Calculations on Tl3CeI7 (Cm) with r2SCAN+rVV10 yield a number of electrons in occupied 5p states per I atom of 5.2 and a DOS-weighted average of E − E_VBM over occupied I 5p states of -1.70 eV.
With r²SCAN, we obtain for V10Ge6B (P-31m) a number of electrons in occupied 2p states per B atom of 2.6 and a DOS-weighted average of E − E_F over occupied B 2p states of -3.33 eV.
Calculations on Ga3Zn4AuCa2 (P-4m2, No. 115) with r²SCAN yield a number of electrons in occupied 4p states per Ga atom of 3.3 and a DOS-weighted average of E − E_F over occupied Ga 4p states of -2.54 eV.
With r²SCAN, we obtain for Sc8SiAs3Te4 (R-3m, No. 166) a number of electrons in occupied 3d states per Sc atom of 1.8, a DOS-weighted average of E − E_F over occupied Sc 3d states of -2.83 eV, a number of electrons in occupied 3p states per Si atom of 3.4, a DOS-weighted average of E − E_F over occupied Si 3p states of -2.22 eV, a number of electrons in occupied 4s states per As atom of 1.6 and a DOS-weighted average of E − E_F over occupied As 4s states of -11.47 eV.
With r2SCAN+rVV10, we obtain for TlI2Br6 (C2/c, No. 15) a number of electrons in occupied 6s states per Tl atom of 1.2, a DOS-weighted average of E − E_F over occupied Tl 6s states of -6.23 eV, a number of electrons in occupied 6p states per Tl atom of 1.4, a number of electrons in occupied 5p states per I atom of 4.6, a DOS-weighted average of E − E_F over occupied I 5p states of -2.31 eV and a number of electrons in occupied 4p states per Br atom of 5.2.
Calculations on NbMnCs2Se4 (Fddd, No. 70) with r2SCAN+rVV10 yield a number of electrons in occupied 5p states per Cs atom of 6.0, a DOS-weighted average of E − E_VBM over occupied Cs 5p states of -9.25 eV, a number of electrons in occupied 3d states per Mn atom of 5.4, a DOS-weighted average of E − E_VBM over occupied Mn 3d states of -3.18 eV, a number of electrons in occupied 4d states per Nb atom of 4.1 and a number of electrons in occupied 4p states per Se atom of 4.8.
With r²SCAN, we obtain for V5Ru4Rh (P4/mmm) a number of electrons in occupied 3d states per V atom of 3.8, a DOS-weighted average of E − E_F over occupied V 3d states of -2.60 eV, a number of electrons in occupied 4d states per Ru atom of 7.3, a DOS-weighted average of E − E_F over occupied Ru 4d states of -3.57 eV, a number of electrons in occupied 4d states per Rh atom of 8.3 and a DOS-weighted average of E − E_F over occupied Rh 4d states of -3.57 eV.
With r²SCAN, we obtain for Ca2LaNi4Al2 (C2/m) a number of electrons in occupied 3p states per Al atom of 2.6 and a DOS-weighted average of E − E_F over occupied Al 3p states of -2.53 eV.
With r2SCAN+rVV10, we obtain for Bi2CuY (P4/nmm, No. 129) a number of electrons in occupied 4d states per Y atom of 2.2, a DOS-weighted average of E − E_F over occupied Y 4d states of -2.69 eV, a number of electrons in occupied 3d states per Cu atom of 9.8, a DOS-weighted average of E − E_F over occupied Cu 3d states of -3.36 eV, a number of electrons in occupied 6s states per Bi atom of 1.7 and a DOS-weighted average of E − E_F over occupied Bi 6s states of -11.36 eV.
With r2SCAN+rVV10, we obtain for BiTl3Te (P2_1/m, No. 11) a number of electrons in occupied 6s states per Tl atom of 1.7, a DOS-weighted average of E − E_F over occupied Tl 6s states of -5.93 eV, a number of electrons in occupied 6p states per Tl atom of 1.3, a number of electrons in occupied 6s states per Bi atom of 1.8, a DOS-weighted average of E − E_F over occupied Bi 6s states of -11.05 eV and a number of electrons in occupied 6p states per Bi atom of 3.1.
With r²SCAN, we obtain for H-Ta3LiO8 (Pmma, No. 51) a number of electrons in occupied 5d states per Ta atom of 2.3, a DOS-weighted average of E − E_VBM over occupied Ta 5d states of -4.09 eV, a number of electrons in occupied 2p states per O atom of 4.9 and a DOS-weighted average of E − E_VBM over occupied O 2p states of -2.73 eV.
Calculations on Ga8CoZr2 (P4/mmm, No. 123) with r²SCAN yield a number of electrons in occupied 4p states per Ga atom of 2.0 and a DOS-weighted average of E − E_F over occupied Ga 4p states of -4.22 eV.
Calculations on La3ZnGa (Cmcm) with r²SCAN yield a number of electrons in occupied 5d states per La atom of 2.4, a DOS-weighted average of E − E_F over occupied La 5d states of -1.42 eV, a number of electrons in occupied 4f states per La atom of 0.1, a DOS-weighted average of E − E_F over occupied La 4f states of -0.84 eV, a number of electrons in occupied 3d states per Zn atom of 9.9 and a DOS-weighted average of E − E_F over occupied Zn 3d states of -7.27 eV.
With r²SCAN, we obtain for CrLu2H6 (Fm-3m, No. 225) a number of electrons in occupied 1s states per H atom of 1.1 and a DOS-weighted average of E − E_VBM over occupied H 1s states of -4.99 eV.
Calculations on Ti6As2O (C2/m, No. 12) with r²SCAN yield a number of electrons in occupied 2p states per O atom of 4.9 and a DOS-weighted average of E − E_F over occupied O 2p states of -7.51 eV.
Calculations on LiInI2 (Pnma) with r2SCAN+rVV10 yield a number of electrons in occupied 5s states per In atom of 1.9, a DOS-weighted average of E − E_VBM over occupied In 5s states of -3.08 eV, a number of electrons in occupied 5p states per In atom of 1.0, a number of electrons in occupied 5p states per I atom of 5.4 and a DOS-weighted average of E − E_VBM over occupied I 5p states of -2.38 eV.
With r2SCAN+rVV10, we obtain for SnCs2Se4 (C2/m, No. 12) a number of electrons in occupied 5p states per Cs atom of 6.0, a DOS-weighted average of E − E_VBM over occupied Cs 5p states of -8.02 eV, a number of electrons in occupied 5s states per Sn atom of 1.2, a DOS-weighted average of E − E_VBM over occupied Sn 5s states of -7.96 eV, a number of electrons in occupied 5p states per Sn atom of 2.1 and a number of electrons in occupied 4p states per Se atom of 4.6.
With r²SCAN, we obtain for SnAg4Pd (C2/m, No. 12) a number of electrons in occupied 4d states per Pd atom of 9.5, a DOS-weighted average of E − E_F over occupied Pd 4d states of -2.57 eV, a number of electrons in occupied 4d states per Ag atom of 9.8, a DOS-weighted average of E − E_F over occupied Ag 4d states of -4.97 eV, a number of electrons in occupied 5s states per Sn atom of 1.6 and a DOS-weighted average of E − E_F over occupied Sn 5s states of -7.71 eV.
With r²SCAN, we obtain for ordered ScHf0.5Zr0.5 (R3m, No. 160) a number of electrons in occupied 3d states per Sc atom of 1.8, a DOS-weighted average of E − E_F over occupied Sc 3d states of -1.01 eV, a number of electrons in occupied 5d states per Hf atom of 3.1, a DOS-weighted average of E − E_F over occupied Hf 5d states of -1.22 eV, a number of electrons in occupied 4d states per Zr atom of 3.2 and a DOS-weighted average of E − E_F over occupied Zr 4d states of -1.18 eV.
Calculations on SnCoMg30O32 (P4/mmm, No. 123) with r2SCAN+U yield a number of electrons in occupied 2p states per O atom of 5.5 and a DOS-weighted average of E − E_VBM over occupied O 2p states of -5.23 eV.
With r2SCAN+rVV10, we obtain for Ag2RbAsSe4 (I222, No. 23) a number of electrons in occupied 4p states per Rb atom of 6.0, a DOS-weighted average of E − E_VBM over occupied Rb 4p states of -11.17 eV, a number of electrons in occupied 4d states per Ag atom of 9.8, a DOS-weighted average of E − E_VBM over occupied Ag 4d states of -4.18 eV, a number of electrons in occupied 4s states per As atom of 1.5 and a DOS-weighted average of E − E_VBM over occupied As 4s states of -13.43 eV.
Calculations on Sn4Co5Zr18 (Pm, No. 6) with r²SCAN yield a number of electrons in occupied 5p states per Sn atom of 3.0 and a DOS-weighted average of E − E_F over occupied Sn 5p states of -2.74 eV.
With r2SCAN+rVV10, we obtain for UMnNaSe4 (Imma, No. 74) a number of electrons in occupied 3d states per Mn atom of 5.3, a DOS-weighted average of E − E_F over occupied Mn 3d states of -3.27 eV, a number of electrons in occupied 6d states per U atom of 2.5, a number of electrons in occupied 5f states per U atom of 2.9, a DOS-weighted average of E − E_F over occupied U 5f states of -1.07 eV and a number of electrons in occupied 4p states per Se atom of 4.6.
With r²SCAN, we obtain for SrLaAuS3 (Cmcm) a number of electrons in occupied 5d states per La atom of 1.9, a number of electrons in occupied 4f states per La atom of 0.2, a DOS-weighted average of E − E_VBM over occupied La 4f states of -1.37 eV, a number of electrons in occupied 5d states per Au atom of 9.6, a DOS-weighted average of E − E_VBM over occupied Au 5d states of -3.58 eV and a number of electrons in occupied 3p states per S atom of 4.9.
Calculations on ordered Ti2CSe0.5S0.5 (P-6m2, No. 187) with r²SCAN yield a number of electrons in occupied 3d states per Ti atom of 2.8, a DOS-weighted average of E − E_F over occupied Ti 3d states of -3.09 eV, a number of electrons in occupied 2p states per C atom of 3.4, a DOS-weighted average of E − E_F over occupied C 2p states of -3.63 eV, a number of electrons in occupied 4p states per Se atom of 4.6 and a DOS-weighted average of E − E_F over occupied Se 4p states of -4.77 eV.
Calculations on Zn2BO3Br (R-3c, No. 167) with r²SCAN yield a number of electrons in occupied 3d states per Zn atom of 9.9, a DOS-weighted average of E − E_VBM over occupied Zn 3d states of -4.41 eV, a number of electrons in occupied 2p states per B atom of 1.0, a DOS-weighted average of E − E_VBM over occupied B 2p states of -4.60 eV, a number of electrons in occupied 2p states per O atom of 5.2 and a DOS-weighted average of E − E_VBM over occupied O 2p states of -3.27 eV.
With r2SCAN+rVV10, we obtain for C6H2F4 (P2_1/c, No. 14) a number of electrons in occupied 2p states per C atom of 2.5, a DOS-weighted average of E − E_VBM over occupied C 2p states of -5.44 eV, a number of electrons in occupied 1s states per H atom of 0.7, a DOS-weighted average of E − E_VBM over occupied H 1s states of -6.31 eV, a number of electrons in occupied 2p states per F atom of 5.3 and a DOS-weighted average of E − E_VBM over occupied F 2p states of -6.03 eV.
With r²SCAN, we obtain for Ga2Ba3Ge3 (Cmcm, No. 63) a number of electrons in occupied 5p states per Ba atom of 5.9, a DOS-weighted average of E − E_F over occupied Ba 5p states of -14.13 eV, a number of electrons in occupied 4s states per Ga atom of 1.2, a DOS-weighted average of E − E_F over occupied Ga 4s states of -6.69 eV, a number of electrons in occupied 4p states per Ga atom of 2.3 and a DOS-weighted average of E − E_F over occupied Ga 4p states of -3.65 eV.
With r²SCAN, we obtain for Hf6NbIn5 (Cmmm) a number of electrons in occupied 5p states per In atom of 2.3 and a DOS-weighted average of E − E_F over occupied In 5p states of -2.92 eV.
Calculations on RuNa6F12 (P-1, No. 2) with r²SCAN yield a number of electrons in occupied 4d states per Ru atom of 5.2, a DOS-weighted average of E − E_VBM over occupied Ru 4d states of -5.06 eV, a number of electrons in occupied 2p states per F atom of 5.6 and a DOS-weighted average of E − E_VBM over occupied F 2p states of -2.34 eV.
Calculations on Ba3La4Te8 (C2/m) with r2SCAN+rVV10 yield a number of electrons in occupied 5p states per Ba atom of 6.0, a DOS-weighted average of E − E_F over occupied Ba 5p states of -14.22 eV, a number of electrons in occupied 5d states per La atom of 2.0, a number of electrons in occupied 4f states per La atom of 0.2, a DOS-weighted average of E − E_F over occupied La 4f states of -2.53 eV and a number of electrons in occupied 5s states per Te atom of 1.7.
Calculations on SnPtGd (Pnma, No. 62) with r²SCAN yield a number of electrons in occupied 5s states per Sn atom of 1.3, a DOS-weighted average of E − E_F over occupied Sn 5s states of -7.95 eV, a number of electrons in occupied 5p states per Sn atom of 2.9 and a DOS-weighted average of E − E_F over occupied Sn 5p states of -3.04 eV.